First-principles data

Q: What does r²SCAN with independent particles and HSE06's gap, where absorption reaches 1 per μm give for AgUS3 [R-3, rhombohedral] (remark: by direct transitions alone, 0.09 eV above the indirect gap)?
A: The photon energy at which the absorption coefficient reaches 1 μm⁻¹ is 2.01 eV.

Q: What does r²SCAN with independent particles and G0W0's gap, where absorption reaches 1 per μm give for lutetium stannate [Fd-3m, cubic] (gap: G0W0, wavelength: 589, thickness: 500) (remark: 0.47 eV above the gap)?
A: The photon energy at which the absorption coefficient reaches 1 μm⁻¹ is 5.47 eV.

Task: estimate the r²SCAN with independent particles and HSE06's gap, where absorption reaches 1 per μm result for MgTiN2 [R-3m] (remark: by direct transitions alone, 1.28 eV above the indirect gap).
Answer: photon energy at which the absorption coefficient reaches 1 μm⁻¹ 2.59 eV

Q: What does an independent-particle absorption spectrum (r²SCAN, shifted to HSE06's gap) give for NaScTiO4 [Pnma, orthorhombic]?
A: The photon energy at which the absorption coefficient reaches 1 μm⁻¹ is 4.32 eV, the Δn(ω→0) in the IPA is 0.131, the polarization-dependent absorption edge shift is 0.21 eV, the static refractive index in the independent-particle approximation is 2.07, the ε∞ (IPA) is 4.27 and the α at λ = 589 nm is 0.00 per μm.